Simulation summary

With r2SCAN, we obtain for tetragonal zinc cadmium oxide ZnCdO2 (P4/mmm) a cell volume V of 46.27 Å³ and a number of atoms in the cell of 4.
Calculations on tetragonal Ti2ZnIn intermetallic (P4/mmm) with r2SCAN yield a cell volume (4 atoms) of 69.44 Å³ and a volume per atom of 17.36 Å³.